Computed values

When tetragonal CdKO4P in I-4 is calculated with MACE-MPA-0+D3(BJ) (machine-learned potential), the unit cell volume is 254.2 Å³ and the number of formula units Z is 2.
We ran EAM (force field) on tetragonal Ag2CuPt5 in I4/mmm and found that its unit cell volume is 233.6 Å³ and its number of formula units Z is 2.
When LiNbO3-type zinc metagermanate is calculated with r2SCAN, the unit cell volume (hexagonal axes) is 285.8 Å³, the number of formula units Z is 6 and the volume per atom is 9.528 Å³.
We ran TPSS on orthorhombic As2CaMg4P2Sr in Cmmm and found that its unit cell volume is 462.7 Å³ and its number of formula units Z is 2.